{"compound": "VH2BO5", "space_group": "Cc", "method": "HSE06, on the structure from r2SCAN, of the electrons alone, at long wavelengths", "refractive index in HSE06": 1.946, "birefringence in HSE06": 0.195}
{"compound": "NaAsF6", "space_group": "R-3, no. 148", "method": "HSE06, on the structure from r2SCAN+rVV10, of the electrons alone, at long wavelengths", "refractive index in HSE06": 1.368, "birefringence in HSE06": 0.004}